ZrSnSi2SO7 (space group Cm) by DFT-PBE -> unit cell volume 314.4 Å³, number of atoms in the cell 24
Ti9In2GaN3 (space group P-3m1) by DFT-r2SCAN -> unit cell volume 215.7 Å³, number of formula units Z 1, volume per atom 14.38 Å³
Al6SbP2As3 (space group Cm) by GFN1-xTB (tight binding) -> unit cell volume (24 atoms) 527.2 Å³, volume per atom 21.97 Å³
BaSrZrSnO6 (space group F-43m) by DFT-PBEsol -> unit cell volume (Z = 4) 563.2 Å³, volume per atom 14.08 Å³
V2GaC (space group P6_3/mmc) by PET-MAD-S 1.6 (machine-learned potential) -> unit cell volume 94.14 Å³, number of formula units Z 2, volume per atom 11.77 Å³
PtPd3SiGe3 (space group Pm) by DFT-PBEsol -> unit cell volume (8 atoms) 125.0 Å³
C13H16Ru (space group P2_12_12_1) by PET-MAD-S 1.6+D3(BJ) (machine-learned potential) -> unit cell volume (Z = 4) 995.1 Å³, volume per atom 8.293 Å³
CdTe (space group Pa-3) by r2SCAN+rVV10 -> unit cell volume 502.9 Å³, number of atoms in the cell 16
TiCrPt4 (space group Pmmm) by DFT-PBEsol -> unit cell volume (Z = 1) 86.94 Å³
BaCu2O3 (space group P4_32_12) by r2SCAN+U -> unit cell volume (Z = 4) 332.2 Å³
ZrSc3Mo6Cr2 (space group R3m) by MACE-MPA-0 (machine-learned potential) -> unit cell volume (hexagonal axes, 36 atoms) 626.8 Å³
La3SbO7 (space group Cmcm) by DFT-HSE06 -> unit cell volume 658.2 Å³, number of atoms in the cell 44, volume per atom 14.96 Å³
Ti3V2N5 (space group R-3m) by PET-MAD-S 1.6 (machine-learned potential) -> unit cell volume (hexagonal axes) 274.9 Å³, number of atoms in the cell 30, volume per atom 9.164 Å³
YInSe3 (space group R3m) by r2SCAN+rVV10 -> unit cell volume (hexagonal axes) 433.6 Å³, number of formula units Z 3, volume per atom 28.91 Å³
Zn2NbAsO7 (space group C2/m) by DFT-PBEsol -> unit cell volume 558.9 Å³, number of atoms in the cell 44, volume per atom 12.70 Å³
Mn15Si26 (space group I-42d) by rVV10 -> unit cell volume (Z = 4) 1984 Å³
Hf2ZrNiPd3As4 (space group Pm) by DFT-r2SCAN -> unit cell volume (Z = 1) 191.8 Å³
Rh2WO7 (space group Pc) by r2SCAN+rVV10 -> unit cell volume (80 atoms) 869.6 Å³, volume per atom 10.87 Å³
V2CrMo (space group P4/mmm) by DFT-PBEsol -> unit cell volume 52.07 Å³, number of formula units Z 1, volume per atom 13.02 Å³
Eu3GeSi (space group Cmmm) by PBE+U -> unit cell volume (Z = 4) 603.8 Å³
TiV (space group Pm-3m) by DFT-r2SCAN -> unit cell volume 32.46 Å³, number of formula units Z 1
HgPtBr5 (space group C2/c) by r2SCAN+rVV10 -> unit cell volume 788.8 Å³, number of atoms in the cell 28
half-Heusler LiMgBi by DFT-r2SCAN -> unit cell volume (Z = 4) 309.1 Å³, volume per atom 25.76 Å³
Ti2Co2Cu (space group Immm) by PET-OMat-S (machine-learned potential) -> unit cell volume (10 atoms) 133.9 Å³
CdSnHg2Se4 (space group Pmmm) by PET-MAD-S 1.6 (machine-learned potential) -> unit cell volume 194.8 Å³, number of formula units Z 1
orthorhombic barium silicide (space group Pnma) by PET-OMAD-S+D3(BJ) (machine-learned potential) -> unit cell volume 630.5 Å³, number of atoms in the cell 24, volume per atom 26.27 Å³
Ca3CePd4 (space group P4/mmm) by DFT-r2SCAN -> unit cell volume 176.7 Å³, number of atoms in the cell 8, volume per atom 22.08 Å³
SrCdCoF6 (space group P-31c) by r2SCAN+U -> unit cell volume 277.4 Å³, number of formula units Z 2, volume per atom 15.41 Å³
PuIn5 (space group Cmmm) by DFT-r2SCAN -> unit cell volume (12 atoms) 305.9 Å³, volume per atom 25.49 Å³
tetragonal SrC2 (space group I4/mmm) by DFT-PBEsol -> unit cell volume (Z = 2) 111.1 Å³
YCu (space group Pm-3m) by DFT-r2SCAN -> unit cell volume 41.54 Å³, number of formula units Z 1
ordered Mg0.5Hg0.5Te (space group P3m1) by DFT-r2SCAN -> unit cell volume (4 atoms) 138.7 Å³